[r2SCAN shifted to the HSE06 gap] Cs₂F₆Rh (space group I4/mmm): refractive index at long wavelengths = 1.57, electronic permittivity = 2.46, refractive index at 589 nm = 1.59, birefringence at long wavelengths = 0.035, birefringence at 589 nm = 0.040, onset of direct absorption at 1 per μm = 5.13 eV
[GGA-PBEsol] HgMg₂S₂Se (space group R3m) (remark: doubtful): static dielectric constant = 11
[r²SCAN] La3Pd13B2 (space group P6/mmm): absorption of a small sphere in water (400 to 700 nm) = 16 μm²/μm³, absorption of a small sphere in water (700 to 1350 nm) = 5.0 μm²/μm³
[HSE] SbO(AsO4) (space group P212121), Si on As's site (remark: further charges may be stable): transition level above valence band (0/-1) = 0.87 eV, transition level below conduction band (0/-1) = 3.10 eV
[DFT-LDA] CsF₄K₂Tl (space group Cm): electron effective mass = 0.78 electron masses
[HSE] Ag₂AuZr (space group I4/mmm): lowest optical phonon at the zone centre (negative if imaginary) = 98.11 cm⁻¹
[r²SCAN] Co₄NiS₈V (space group R3m): mean phonon frequency (Ni) = 211 cm-1, mean phonon frequency (Co) = 230 cm-1, mean phonon frequency (V) = 281 cm-1, mean phonon frequency (S) = 309 cm-1
[HSE12s] AgK₂NaO₂ (space group I4/mmm): volume = 21 Å³ per atom
[r2SCAN + spin-orbit coupling] PSe₄Y (space group P1̄), electron carriers: Seebeck coefficient at 600 K (doping 1e+18 per cm³) = -622 μV/K, Seebeck coefficient at 600 K (doping 1e+19 per cm³) = -424 μV/K, Seebeck coefficient at 600 K (doping 1e+20 per cm³) = -231 μV/K, Seebeck coefficient at 600 K (doping 1e+21 per cm³) = -77 μV/K
[r²SCAN] CrS₆Sc₂Tl₃ (space group C2/m): mean spins with what they induce (Cr) = 3 μB
[r²SCAN] Ag₂PdSr₆ (space group P2₁/c): plasma frequency = 1.82 eV, rms Fermi velocity = 2.75 ×10⁵ m/s, resistivity times mean free path = 44.2 ×10⁻¹⁶ Ω m², lowest plasma frequency = 1.75 eV, highest plasma frequency = 1.88 eV, resistivity times mean free path along best axis = 42.2 ×10⁻¹⁶ Ω m²
[r²SCAN] SrAg2O2 (space group P-3m1): lowest optical phonon at the zone centre (negative if imaginary) = 71.09 cm⁻¹
[r2SCAN+rVV10] beta-selenious anhydride (space group Pmc2₁): vibrational free energy (50 K) = 67 meV/atom, vibrational free energy (100 K) = 65 meV/atom, vibrational free energy (200 K) = 52 meV/atom, vibrational free energy (298 K) = 33 meV/atom, vibrational free energy (600 K) = -63 meV/atom, vibrational free energy (1000 K) = -246 meV/atom
[r²SCAN] As₃O₉Sc (space group Cc) (remark: signs depend on the cell's orientation): second-harmonic coefficient (d32) = -2.00 pm/V, second-harmonic coefficient (d11) = -1.25 pm/V, second-harmonic coefficient (d33) = 0.77 pm/V, second-harmonic coefficient (d13) = 0.58 pm/V, second-harmonic coefficient (d31) = 0.53 pm/V, second-harmonic coefficient (d12) = 0.25 pm/V
[r²SCAN] Mg₃O₈Ta₂ (space group Cmce), at a temperature of 600 K: lattice thermal conductivity within one 100 nm grain (a) = 3.4 W/(m K), lattice thermal conductivity within one 100 nm grain (b) = 2.6 W/(m K), lattice thermal conductivity within one 100 nm grain (c) = 3.2 W/(m K)
[r2SCAN+rVV10] Cl₃FrYb (space group Pm3̄m): field gradient Vzz (Fr) = 0.00 ×10²¹ V/m², field gradient Vzz (Yb) = 0.00 ×10²¹ V/m², field gradient Vzz (Cl) = 3.43 ×10²¹ V/m², field gradient's asymmetry (Cl) = 0.00, quadrupole coupling size (Cl) = 6.78 MHz, highest NQR line (Cl) = 3.39 MHz
[r2SCAN with spin-orbit coupling] Fe₃GaGe₂ (space group P6/mmm), spins: c: band gap by r2SCAN with spin-orbit coupling = 0.00 eV
[r2SCAN+rVV10] Cl₆CsHgRh (space group P312): field gradient Vzz (Cs) = -7.65 ×10²¹ V/m², field gradient's asymmetry (Cs) = 0.00, quadrupole coupling size (Cs) = 0.634 MHz, highest NQR line (Cs) = 0.136 MHz, field gradient Vzz (Rh) = 0.46 ×10²¹ V/m², field gradient's asymmetry (Rh) = 0.00
[r²SCAN] As₃CaCoFeTiW (space group P3m1): formation energy = -0.6 eV per atom
[r²SCAN] Al₂Pd₄ScTi (space group P4/mmm): mean Bader basin volume (Sc) = 9.9 Å³, mean Bader basin volume (Ti) = 9.6 Å³, mean Bader basin volume (Pd) = 21.4 Å³, mean Bader basin volume (Al) = 9.2 Å³
[r²SCAN] AgBaSnSr (space group F4̄3m): electrons per atom (filled shells, Sn 5p) = 4.0, band centre from the Fermi level (filled shells, Sn 5p) = -0.86 eV
[r²SCAN] zirconium diphosphide (ZrP₂) (space group Pnma) (remark: metallic, and in good metals electrons carry most of the heat): electronic thermal conductivity by Wiedemann Franz at 300 K = 18 W/(m K), bulk over shear modulus = 1.55, longitudinal sound speed = 6.97 km/s, transverse sound speed = 4.11 km/s, mean sound speed = 4.55 km/s, Debye temperature = 528 K, minimum lattice thermal conductivity = 1.3 W/(m K)
[r2SCAN+rVV10] Ba₂Bi₃ (space group Immm): mean Bader basin volume (Ba) = 30.5 Å³, mean Bader basin volume (Bi) = 43.9 Å³
[r²SCAN] Ga₃Rh₄Ti (space group P4/mmm): mean interband ε2 from 800 to 2500 nm = 18